Calculated properties

K3Ba2US6 [C2/m] (temp. 600 K) was studied in r2SCAN+rVV10, where its phonon frequency below which 50% of the heat is carried equals 34 cm⁻¹ and its phonon frequency below which 90% of the heat is carried equals 184 cm⁻¹.
Within r2SCAN+U, CoAuO2 [P63/mmc] (temp. 600 K) is found to have a phonon frequency below which 50% of the heat is carried of 157 cm⁻¹ and a phonon frequency below which 90% of the heat is carried of 325 cm⁻¹.
Within r2SCAN+rVV10, beta-divanadium pentoxide [P21/m] (temp. 300 K) is found to have a phonon frequency below which 50% of the heat is carried of 78 cm⁻¹ and a phonon frequency below which 90% of the heat is carried of 348 cm⁻¹.
terbium(III) phosphate [I41/amd] (temp. 300 K) was studied in r2SCAN, where its phonon frequency below which 50% of the heat is carried equals 72 cm⁻¹ and its phonon frequency below which 90% of the heat is carried equals 159 cm⁻¹.
Within r2SCAN, D0a TaNi3 (temp. 300 K) is found to have a phonon frequency below which 50% of the heat is carried of 85 cm⁻¹ and a phonon frequency below which 90% of the heat is carried of 198 cm⁻¹.
SnSi2S6 [C2/c] (temp. 600 K) was studied in r2SCAN, where its phonon frequency below which 50% of the heat is carried equals 35 cm⁻¹ and its phonon frequency below which 90% of the heat is carried equals 122 cm⁻¹.
Within r2SCAN, NaNbO2F2 [P21/c] (temp. 300 K) is found to have a phonon frequency below which 50% of the heat is carried of 58 cm⁻¹ and a phonon frequency below which 90% of the heat is carried of 529 cm⁻¹.
SrCaS2 [P4/nmm] (temp. 600 K) was studied in r2SCAN+rVV10, where its phonon frequency below which 50% of the heat is carried equals 70 cm⁻¹ and its phonon frequency below which 90% of the heat is carried equals 140 cm⁻¹.
Within r2SCAN+rVV10, orthorhombic PdS2 [Pbca] (at 600 K) is found to have a phonon frequency below which 50% of the heat is carried of 57 cm⁻¹ and a phonon frequency below which 90% of the heat is carried of 126 cm⁻¹.
Within r2SCAN, magnesium disulfate [P-1] (temp. 300 K) is found to have a phonon frequency below which 50% of the heat is carried of 61 cm⁻¹.
Within r2SCAN, GaNbO4 [Pnc2] (at 600 K) is found to have a phonon frequency below which 50% of the heat is carried of 83 cm⁻¹ and a phonon frequency below which 90% of the heat is carried of 366 cm⁻¹.
Within r2SCAN, La3CuSnS7 [P63] (at 300 K) is found to have a phonon frequency below which 50% of the heat is carried of 35 cm⁻¹ and a phonon frequency below which 90% of the heat is carried of 74 cm⁻¹.
SrAl2GeO6 [C2/c] (temp. 300 K) was studied in r2SCAN, where its phonon frequency below which 50% of the heat is carried equals 63 cm⁻¹ and its phonon frequency below which 90% of the heat is carried equals 344 cm⁻¹.
YMoN3 [P21/m] (temp. 300 K) was studied in r2SCAN, where its phonon frequency below which 50% of the heat is carried equals 69 cm⁻¹ and its phonon frequency below which 90% of the heat is carried equals 161 cm⁻¹.
Within r2SCAN+U, Ni5O8 [R-3m] (temp. 600 K) is found to have a phonon frequency below which 50% of the heat is carried of 105 cm⁻¹ and a phonon frequency below which 90% of the heat is carried of 324 cm⁻¹.
Within r2SCAN+rVV10, LaTeCl [P4/nmm] (temp. 600 K) is found to have a phonon frequency below which 50% of the heat is carried of 64 cm⁻¹ and a phonon frequency below which 90% of the heat is carried of 175 cm⁻¹.
Within r2SCAN+rVV10, Ba2Sr2P2O [I4/mmm] (temp. 300 K) is found to have a phonon frequency below which 50% of the heat is carried of 38 cm⁻¹ and a phonon frequency below which 90% of the heat is carried of 204 cm⁻¹.
Within r2SCAN, cadmium germanium nitride [I-42d] (temp. 600 K) is found to have a phonon frequency below which 50% of the heat is carried of 53 cm⁻¹ and a phonon frequency below which 90% of the heat is carried of 121 cm⁻¹.
Within r2SCAN+U, cobalt(II) orthovanadate [Cmc21] (temp. 600 K) is found to have a phonon frequency below which 50% of the heat is carried of 67 cm⁻¹ and a phonon frequency below which 90% of the heat is carried of 154 cm⁻¹.
Ru2ZrGe [Fm-3m] (temp. 600 K) was studied in r2SCAN, where its phonon frequency below which 50% of the heat is carried equals 126 cm⁻¹ and its phonon frequency below which 90% of the heat is carried equals 201 cm⁻¹.
Cu2Si2As3P [C2] (at 600 K) was studied in r2SCAN, where its phonon frequency below which 50% of the heat is carried equals 48 cm⁻¹ and its phonon frequency below which 90% of the heat is carried equals 107 cm⁻¹.
Within r2SCAN+U, Mg2NbMoO6 [R3] (temp. 300 K) is found to have a phonon frequency below which 50% of the heat is carried of 79 cm⁻¹ and a phonon frequency below which 90% of the heat is carried of 163 cm⁻¹.
Within r2SCAN, Zr2Pd2InBi [I-42d] (temp. 600 K) is found to have a phonon frequency below which 50% of the heat is carried of 41 cm⁻¹ and a phonon frequency below which 90% of the heat is carried of 97 cm⁻¹.
Within r2SCAN, rhodium orthovanadate [Cmcm] (temp. 600 K) is found to have a phonon frequency below which 50% of the heat is carried of 75 cm⁻¹ and a phonon frequency below which 90% of the heat is carried of 224 cm⁻¹.
NiGa(BO3)2 [P-1] (temp. 600 K) was studied in r2SCAN+U, where its phonon frequency below which 50% of the heat is carried equals 117 cm⁻¹ and its phonon frequency below which 90% of the heat is carried equals 302 cm⁻¹.
Within r2SCAN, Ta2FePtSn2 [I-42d] (at 600 K) is found to have a phonon frequency below which 50% of the heat is carried of 56 cm⁻¹ and a phonon frequency below which 90% of the heat is carried of 126 cm⁻¹.
Within r2SCAN, MgZnSi2O6 [C2/c] (temp. 300 K) is found to have a phonon frequency below which 50% of the heat is carried of 74 cm⁻¹ and a phonon frequency below which 90% of the heat is carried of 285 cm⁻¹.
Within r2SCAN+U, Ti2VO6 [Pnnm] (at 300 K) is found to have a phonon frequency below which 50% of the heat is carried of 72 cm⁻¹ and a phonon frequency below which 90% of the heat is carried of 246 cm⁻¹.
Within r2SCAN, inverse spinel copper(II) gallate [Imma] (temp. 600 K) is found to have a phonon frequency below which 50% of the heat is carried of 72 cm⁻¹ and a phonon frequency below which 90% of the heat is carried of 208 cm⁻¹.
SrB4O7 [Pmn21] (at 600 K) was studied in r2SCAN, where its phonon frequency below which 50% of the heat is carried equals 111 cm⁻¹ and its phonon frequency below which 90% of the heat is carried equals 591 cm⁻¹.